DFT results

Task: estimate the DFT (r2SCAN) result for TiO(SO4) (Pnma, no. 62).
Answer: EFG tensor eigenvalue V_zz for Ti 3.51 ×10²¹ V/m², quadrupole asymmetry parameter for titanium 0.50, magnitude of the Ti quadrupole coupling constant 21.0 MHz, highest zero-field quadrupole resonance frequency of the Ti nuclei 4.38 MHz, EFG tensor eigenvalue V_zz for S 0.97 ×10²¹ V/m² and quadrupole asymmetry parameter for sulfur 0.86

Task: estimate the r2SCAN+D3(BJ) result for Hf3TiSe8 (R-3m, no. 166) (at the lattice parameters of Hf3ZrSe8).
Answer: calculated smallest valence-to-conduction band gap at the same k-point 0.500 eV

Q: What does DFT (PBEsol) give for the (010) facet of TaWSi (Ima2, no. 46) (6.0 Å thin film)?
A: The γ_surf is 3.3 J/m².

Q: What does DFT (r2SCAN) give for Rh7In (Fm-3m, no. 225)?
A: The elastic shear modulus is 126 GPa, the tensile modulus is 324 GPa, the ν is 0.28, the crystallographic density D_x is 12.1 g/cc, the bulk modulus is 248 GPa and the Ranganathan–Ostoja-Starzewski anisotropy index is 0.47.

Q: What does DFT (r2SCAN) give for La2RhPdP2 (P-6m2, no. 187)?
A: The unscreened free-electron (Drude) plasma energy is 3.36 eV, the lowest unscreened intraband plasma energy over electric-field directions is 0.83 eV, the lowest bulk plasmon energy is 14.35 eV, the solar absorptance of an opaque sample is 52 %, the visible light transmission (VLT) through a 10 nm film is 45 % and the width of the photon-energy range with hyperbolic dispersion is 0.02 eV.

Q: What does DFT (r2SCAN) give for NaClF (I4/mmm, no. 139)?
A: The ΔH_f is -1.9 eV per atom.

Q: What does DFT (PBEsol) give for HfTaB4 (Immm)?
A: The lowest optical-branch frequency at the BZ center (negative for an imaginary mode) is 155.6 cm^-1, the electron-phonon coupling strength λ is 0.359 and the electron MFP at 300 K is 15.22 nm.

Task: estimate the r2SCAN+rVV10 result for arsenopyrite-type RuSbS.
Answer: B_0 148 GPa

Task: estimate the DFT (r2SCAN) result for the (101) facet of Fe7Co (P4/mmm, no. 123) (terminated by half a layer of Fe, with 2 Fe and FeCo beneath).
Answer: work function Φ 3.9 eV

Q: What does rVV10 give for SnSb2S2Te2 (R3m, no. 160)?
A: The B_0 is 38 GPa.

Task: estimate the DFT (r2SCAN) result for the (001) facet of Fe6CoZn (P4/mmm, no. 123) (slab: large).
Answer: adsorption energy E_ads of H at the r2SCAN level -0.30 eV, adsorption energy E_ads of N at the r2SCAN level -1.35 eV and r²SCAN adsorption energy difference ΔE_H* − ΔE_N* 1.05 eV

Q: What does DFT (r2SCAN) give for AgAl5 (P4/mmm, no. 123)?
A: The width of the photon-energy range with hyperbolic dispersion is 0.00 eV and the mean imaginary part of the interband dielectric function from 800 to 2500 nm is 61.

Q: What does DFT (r2SCAN) give for Ta5RhIr4 (P4/mmm, no. 123)?
A: The EFG tensor eigenvalue V_zz for Rh is 2.32 ×10²¹ V/m² and the quadrupole asymmetry parameter for rhodium is 0.00.

Q: What does EAM (force field) give for PtAu3 (C2/m) (+2.4% biaxial strain in the (001) plane)?
A: The lowest optical-branch frequency at the BZ center (negative for an imaginary mode) is 35.08 cm^-1.

Task: estimate the DFT (r2SCAN) result for Ag3(AsO4)2 (P21/c, no. 14).
Answer: avg. on-site spring constant k of Ag 169 N/m, avg. on-site spring constant k of As 655 N/m and avg. on-site spring constant k of O 229 N/m

Q: What does DFT-LDA give for Sn2TeSe4S2 (C2, no. 5)?
A: The lowest optical-branch frequency at the BZ center (negative for an imaginary mode) is 55.39 cm^-1.

Q: What does r2SCAN with spin–orbit coupling give for electrons in RbMo3Se3 (P63/m) (remark: The undoped crystal's own electrons and holes change the coefficient by 10 μV/K or more up to 10²⁰ per cm³ at 300 K, up to 10²⁰ at 600 K and up to 10²¹ at 900 K, and the second set's often at heavier doping and lower temperature too. Those values hang on the gap, and on giving electrons and holes the same relaxation time. r2SCAN can close a real gap. HSE06 gives these bands no gap)?
A: The Seebeck coefficient at 600 K and a carrier concentration of 1e+18 cm⁻³ is -3 μV/K, the Seebeck coefficient at 600 K and a carrier concentration of 1e+19 cm⁻³ is -3 μV/K, the Seebeck coefficient at 600 K and a carrier concentration of 1e+20 cm⁻³ is -7 μV/K and the Seebeck coefficient at 600 K and a carrier concentration of 1e+21 cm⁻³ is -12 μV/K.

Task: estimate the PET-MAD-S 1.6 (machine-learned potential) result for NbMoTe4 (P-6m2, no. 187) (remark: doubtful: it includes the strain energy of another functional's geometry).
Answer: ΔH_f -0.4 eV per atom

Q: What does DFT (r2SCAN) give for Ti2Mn4Al3 (P-3m1, no. 164)?
A: The average volume per atom is 14 Å³ per atom.

Task: estimate the hybrid DFT (HSE06) result for Ca4SeS3 (Pm-3m).
Answer: calculated bandgap 3.3 eV

Q: What does r2SCAN+rVV10 give for Na3LaPu2Te6 (C2/m, no. 12)?
A: The magnitude of m_s(Pu) with SOC is 4.79 Bohr magnetons and the spin contribution to the total magnetic moment with SOC is 9.74 μB per formula unit.

Task: estimate the DFT (r2SCAN) result for LaRuAl11 (C2/m, no. 12).
Answer: ρλ product along the least favorable axis 20.0 ×10⁻¹⁶ Ω m²

Task: estimate the vdW-DF2, Reuss's bound, as under hydrostatic pressure result for triclinic CuWO4 (P-1, no. 2).
Answer: B_0 60 GPa
In the lab, CuWO4 (P-1) shows a bulk modulus of 139 GPa.

Task: estimate the r2SCAN+rVV10 with HSE06 band edges result for a nickel-for-gallium substitution (Ni_{Ga}) in InGaAs2 (I-42d, no. 122).
Answer: 300 K emission peak width (FWHM) for capture of a CBM electron by the 0 charge state 0.22 eV

Q: What does r2SCAN+rVV10 shifted to the HSE06 gap give for Rb3LiCe2S6 (C2/m)?
A: The zero-frequency electronic refractive index is 2.25, the clamped-ion dielectric permittivity ε(∞) is 5.07, the n at 589 nm is 2.50, the double refraction at long wavelengths is 0.176, the birefringence Δn at 589 nm is 0.314 and the energy at which direct absorption first reaches 1 per micrometre is 2.61 eV.

Task: estimate the hybrid DFT (HSE06) result for KLi2Ba4Fe2H15 (P-3m1).
Answer: calculated minimum direct band gap 3.28 eV

Task: estimate the hybrid DFT (HSE06) result for Mg3HgTe4 (P-43m, no. 215).
Answer: average volume per atom 34 Å³ per atom

Task: estimate the DFT (r2SCAN) result for Mg2FeRh4Sn (P4/mmm, no. 123).
Answer: local magnetic moment on Fe 3.53 Bohr magnetons and local magnetic moment on Rh 0.35 Bohr magnetons

Task: estimate the r2SCAN+rVV10 result for LaGaBi2 (P6/mmm, no. 191).
Answer: percent change in lattice parameter a per 1% change in volume 0.35 and Δc/c_0 in percent at a ΔV/V_0 of 1% 0.29

Task: estimate the DFT (r2SCAN) result for SrZnMnSe3 (Cmcm, no. 63).
Answer: ΔH_f -1.3 eV per atom

Q: What does DFT (r2SCAN) give for TiVN (P4/nmm, no. 129)?
A: The average volume per atom is 11 Å³ per atom.

Task: estimate the DFT (r2SCAN) result for CaAgSe2 (P1).
Answer: ΔH_f -1.2 eV per atom